Calculated properties

formula, symmetry, theory, result
BeLi4O3, Cccm, r2SCAN, volume of the conventional unit cell 256.6 Å³; number of formula units Z 4; volume per atom 8.020 Å³
GaZrSi2, I4/mmm, r2SCAN, unit cell volume 273.0 Å³; number of atoms in the cell 16
Ga2In2P3As, R3m, MACE-MPA-0 (machine-learned potential), volume of the unit cell (hexagonal axes) 587.0 Å³; number of formula units Z 3
AlZn4Pd5, P4/mmm, PET-OMat-S (machine-learned potential), unit cell volume 144.8 Å³; number of formula units Z 1